First-principles data

We ran PBE+D3(BJ) on zirconium silicon telluride (P4/nmm, no. 129) and found that its volume of the unit cell (6 atoms) is 123.0 Å³ and its volume per atom is 20.51 Å³. When CaSnTe$_2$ (P4/mmm, no. 123) is calculated with DFT (PBE), the cell volume is 131.8 Å³ and the number of atoms in the cell is 4. When Ir$_3$Sc$_2$Zn (P-3m1, no. 164) is calculated with PET-OMat-S (machine-learned potential), the volume of the conventional unit cell is 95.24 Å³ and the number of formula units Z is 1. We ran rVV10+SOC on PtScTi (P-62m, no. 189) and found that its unit-cell volume (9 atoms) is 170.4 Å³ and its volume per atom is 18.94 Å³. We ran r2SCAN+SOC on P$_4$SbY$_5$ (Immm, no. 71) and found that its volume of the unit cell is 485.9 Å³ and its number of formula units Z is 2. We ran DFT (r2SCAN) on In$_3$La$_8$ (C2/m, no. 12) and found that its unit cell volume (Z = 2) is 716.1 Å³. We ran DFT (PBEsol) on ordered BaTe$_{0.75}$Se$_{0.25}$ (Pm-3m, no. 221) and found that its unit cell volume is 322.1 Å³ and its number of atoms in the cell is 8. When InO$_3$Sb (Pnma, no. 62) is calculated with MACE-MPA-0 (machine-learned potential), the unit cell volume (20 atoms) is 279.1 Å³.